Task: estimate the r2SCAN meta-GGA result for cubic Co2LiSi (space group Fm-3m) (on the lattice of MnCo2Si).
Answer: minimum optical phonon frequency ω_min at the Γ point (imaginary modes negative) 229.6 cm-1

Task: estimate the r2SCAN meta-GGA result for ZnAl4ON4 (space group P63mc).
Answer: κ_lat along the a axis at room temperature from the phonon Boltzmann equation in r2SCAN 85.08 W/(m·K), b-axis κl at room temperature obtained by solving the BTE with the r²SCAN functional 85.08 W/(m·K), lattice contribution to the c-axis thermal conductivity at room temperature from Boltzmann transport theory at the r2SCAN level 35.74 W/(m·K), phonon mean-free-path at a normalised accumulated thermal conductivity of 0.5 at room temperature (Peierls–Boltzmann equation, r²SCAN) 96.5 nm, isotopically pure average lattice thermal conductivity at room temperature (r2SCAN, BTE) 70.52 W/(m·K) and four-phonon scattering fraction for heat-carrying modes at room temperature from the Boltzmann transport equation with r2SCAN 4.0 %

Task: estimate the r2SCAN meta-GGA result for orthorhombic Rh3W (space group Pmmn).
Answer: reflectivity (450 nm) 67 %, reflectivity (550 nm) 64 %, reflectivity (633 nm) 61 % and reflectivity (650 nm) 61 %

Task: estimate the r2SCAN+rVV10 result for monoclinic AsCsS2 (space group C2/c).
Answer: heat of formation -0.76 eV per atom

Q: What does r2SCAN meta-GGA give for rhombohedral AlBa2PtZn6 (space group R-3m)?
A: The unsigned quadrupole coupling constant (QCC) of Zn is 25.0 MHz, the highest pure quadrupole resonance frequency of zinc is 7.49 MHz, the main component Vzz of the EFG tensor at Al is 0.99 ×10²¹ V/m², the asymmetry parameter η of the Al EFG tensor is 0.01, the unsigned quadrupole coupling constant (QCC) of Al is 3.52 MHz and the highest pure quadrupole resonance frequency of aluminum is 1.06 MHz.

Task: estimate the r2SCAN meta-GGA result for orthorhombic Ca3Rh3Zn8 (space group Immm).
Answer: interband imaginary permittivity ε″ at 3 eV 8.4 and interband imaginary permittivity ε″ at 5 eV 3.7

Task: estimate the r2SCAN meta-GGA result for V4InAlC2 (space group P-6m2).
Answer: theoretical density 6.11 g/cm^3, energy relative to the most stable decomposition products 15 meV atom⁻¹, cohesive energy Ec 5.49 eV per atom and N(EF) 0.61 per eV per atom

Task: estimate the r2SCAN+U result for Ti2O3 (space group Cm).
Answer: mean Ti Bader volume 8.4 Å^3 and mean O Bader volume 12.8 Å^3

Q: What does r2SCAN meta-GGA give for monoclinic GaGeSr2 (space group P21/m)?
A: The elastic stiffness C44 is 36.2 GPa, the elastic stiffness C55 is 24.3 GPa, the elastic stiffness C66 is 29.1 GPa, the elastic stiffness C15 is 1.8 GPa, the elastic stiffness C25 is 0.7 GPa and the elastic stiffness C35 is 1.1 GPa.

Q: What does r2SCAN+rVV10 give for rhombohedral La4Ti3O12(01-12) on top of TiO2(101) (P42/mnm)?
A: The work of separation is 1.79 J/m², the smallest cross-interface atomic separation is 1.82 Å and the interface dipole potential is -2.71 eV.

Q: What does r2SCAN meta-GGA give for monoclinic GaLi5S4 (space group P21/m)?
A: The bulk modulus divided by modulus of rigidity is 2.15, the P-wave velocity VP is 5.00 km s⁻¹, the shear wave velocity is 2.68 km s⁻¹, the average elastic wave velocity vm is 2.99 km s⁻¹, the θD is 348 K and the minimum lattice thermal conductivity κ_min is 0.88 W/(m·K).

Task: estimate the DFT (PBEsol) result for the (001) surface of Sc6Hf2Zr (space group Amm2).
Answer: surface energy 1.38 J/m²

Q: What does DFT-LDA give for Nb2VSiGe5 (space group C2)?
A: The density of states N(E) averaged over approximately EF ± 0.2 eV is 0.469 states/eV per atom.

Q: What does MACE-MPA-0 (machine-learned potential) give for CrRhPd6 (space group P4/mmm)?
A: The compression modulus is 155 GPa.

Task: estimate the HSE06 hybrid DFT result for monoclinic CeF5Rb (space group C2/c).
Answer: calculated electronic band gap 4.72 eV

Q: What does r2SCAN+U+rVV10 give for trigonal titanium trichloride (TiCl3) (space group P31)?
A: The bulk modulus divided by modulus of rigidity is 1.73, the P-wave velocity VP is 3.48 km s⁻¹, the shear wave velocity is 1.99 km s⁻¹, the average elastic wave velocity vm is 2.21 km s⁻¹, the θD is 228 K and the minimum lattice thermal conductivity κ_min is 0.50 W/(m·K).